Crystal  Symmetry  System  Method  Remark  Result
rhombohedral Li₂Lu₂Pd₂SnSi  R3m  constrained to the Li₂Lu₂Pd₂SiGe lattice  r²SCAN  -  C13 68.27 GPa; C33 250.6 GPa; C44 50.14 GPa; Poisson's ratio (Hill) 0.295; polycrystalline longitudinal elastic wave velocity v_l 4.728 km/s; speed of sound (shear waves, polycrystal) 2.548 km/s
tetragonal W₅Fe  P4/mmm  -  HSE  -  C13 181.7 GPa; C33 472.3 GPa; C44 123.8 GPa; largest atomic spin magnetic moment 3.120 μ_B; Poisson's ratio (Hill) 0.289; polycrystalline longitudinal elastic wave velocity v_l 5.181 km/s
tetragonal Na₂InAlTe₄  I-4  -  GGA-PBEsol  -  C13 19.42 GPa; C33 16.48 GPa; C44 9.82 GPa; Poisson's ratio (Hill) 0.374; polycrystalline longitudinal elastic wave velocity v_l 2.565 km/s; speed of sound (shear waves, polycrystal) 1.150 km/s
rhombohedral BaRh₂As  R-3m  -  HSE  -  C13 37.93 GPa; C33 112.9 GPa; C44 9.64 GPa; Poisson's ratio (Hill) 0.361; polycrystalline longitudinal elastic wave velocity v_l 3.777 km/s; speed of sound (shear waves, polycrystal) 1.762 km/s
kesterite Cu₂ZnGeS₄  -  -  r²SCAN  -  C13 67.93 GPa; C33 114.8 GPa; C44 51.76 GPa; Poisson's ratio (Hill) 0.303; polycrystalline longitudinal elastic wave velocity v_l 5.496 km/s; speed of sound (shear waves, polycrystal) 2.923 km/s
rhombohedral AuScO₂  R-3m  constrained to the AgScO₂ lattice  GGA-PBEsol  -  C13 112.4 GPa; C33 379.5 GPa; C44 21.69 GPa; Poisson's ratio (Hill) 0.359; polycrystalline longitudinal elastic wave velocity v_l 5.013 km/s; speed of sound (shear waves, polycrystal) 2.353 km/s
tetragonal RePt₃  I4/mmm  -  HISS  -  C13 262.1 GPa; C33 502.3 GPa; C44 206.0 GPa; Poisson's ratio (Hill) 0.296; polycrystalline longitudinal elastic wave velocity v_l 5.075 km/s; speed of sound (shear waves, polycrystal) 2.734 km/s
trigonal Cd₂Be₄S₃Se₃  P3m1  -  GGA-PBEsol  -  C13 43.07 GPa; C33 166.7 GPa; C44 29.18 GPa; Poisson's ratio (Hill) 0.291; polycrystalline longitudinal elastic wave velocity v_l 5.190 km/s; speed of sound (shear waves, polycrystal) 2.816 km/s
trigonal Cs₂CaO₂  P-3m1  -  GGA-PBEsol  -  C13 3.96 GPa; C33 16.65 GPa; C44 1.71 GPa; Poisson's ratio (Hill) 0.299
trigonal CaMg₅As₄  P-3m1  -  DFT-LDA  -  C13 30.74 GPa; C33 97.34 GPa; C44 34.34 GPa; Poisson's ratio (Hill) 0.265; polycrystalline longitudinal elastic wave velocity v_l 5.342 km/s; speed of sound (shear waves, polycrystal) 3.022 km/s
rhombohedral Ge₂O₃  R-3  -  rVV10  -  C13 15.47 GPa; C33 31.01 GPa; C44 7.81 GPa; Poisson's ratio (Hill) 0.272
tetragonal YCo₂As₂  I4/mmm  -  DFT-LDA  -  C13 108.4 GPa; C33 218.7 GPa; C44 81.44 GPa; largest atomic spin magnetic moment 0.627 μ_B; E_MCA (positive: easy axis, negative: easy plane) 0.074 meV atom⁻¹; magnetocrystalline anisotropy energy density (positive for an easy axis) 0.802 MJ/m³
tetragonal BeCdSiO₄  I-4  -  HSE  -  C13 90.85 GPa; C33 130.4 GPa; C44 69.68 GPa; Poisson's ratio (Hill) 0.291; polycrystalline longitudinal elastic wave velocity v_l 6.728 km/s; speed of sound (shear waves, polycrystal) 3.652 km/s
tetragonal FeRh₅Pt₄  P4/mmm  -  GGA-PBEsol  not the ground state  C13 208.0 GPa; C33 393.3 GPa; C44 150.8 GPa; largest atomic spin magnetic moment 2.423 μ_B; Poisson's ratio (Hill) 0.299; polycrystalline longitudinal elastic wave velocity v_l 5.221 km/s
TiNi2Pt  P4/mmm  -  r²SCAN  -  C13 167.4 GPa; C33 332.4 GPa; C44 143.2 GPa; Poisson's ratio (Hill) 0.283; polycrystalline longitudinal elastic wave velocity v_l 5.692 km/s; speed of sound (shear waves, polycrystal) 3.130 km/s
Hf2MoIn  P4/mmm  -  HSE  -  C13 93.92 GPa; C33 170.0 GPa; C44 61.36 GPa; Poisson's ratio (Hill) 0.299; polycrystalline longitudinal elastic wave velocity v_l 4.254 km/s; speed of sound (shear waves, polycrystal) 2.277 km/s
tetragonal Lu₄Cu₄O₄SSe₃  P4mm  -  GGA-PBEsol  -  C13 64.87 GPa; C33 123.2 GPa; C44 28.41 GPa; Poisson's ratio (Hill) 0.317; polycrystalline longitudinal elastic wave velocity v_l 4.138 km/s; speed of sound (shear waves, polycrystal) 2.142 km/s